At the r²SCAN level, CaMnZnP (P4/nmm, #129) shows a relative change in magnetic moment per unit volumetric strain, (dM/M)/(dV/V) of 0.55 and a bulk modulus of 49.3 GPa. At the r²SCAN+U level, Ba2FeReO6 (I4/mmm, #139) shows a relative change in magnetic moment per unit volumetric strain, (dM/M)/(dV/V) of -0.06.